compound; symmetry; method; result
TaO(AsO₄); Cmc2₁; r2SCAN; "volume of the conventional unit cell (28 atoms) 436.8 Å³; volume per atom 15.60 Å³"
BaMgZn₂Ga₂ intermetallic; P3̄m1; r2SCAN; volume of the conventional unit cell (6 atoms) 132.7 Å³
Li₂BaRh₂ intermetallic; I4/mmm; r2SCAN; "volume of the conventional unit cell 203.0 Å³; number of atoms in the cell 10"
Ti4SnO10; P-1; r2SCAN; "volume of the conventional unit cell 323.4 Å³; number of atoms in the cell 30; volume per atom 10.78 Å³"
titanium mercury boride Ti₆Hg₂B; P3̄m1; r2SCAN; "volume of the conventional unit cell 150.8 Å³; number of formula units Z 1; volume per atom 16.75 Å³"
CePt; Pm-3m; PBE; "volume of the conventional unit cell 45.68 Å³; number of atoms in the cell 2"
CdS; P3m1; PBEsol; volume of the conventional unit cell (20 atoms) 496.3 Å³
CoNiCuAl₃ intermetallic; P3m1; r²SCAN+rVV10; "volume of the conventional unit cell (Z = 1) 71.20 Å³; volume per atom 11.87 Å³"